Calculated properties

According to PBEsol, with the gap widened to HSE06's, zinc-blende BeSe (F4̄3m) has a high-frequency dielectric constant with the band gap corrected to the HSE06 value of 5.5 and a total (electronic + ionic) dielectric constant with the gap shifted to that of HSE06 of 7.0.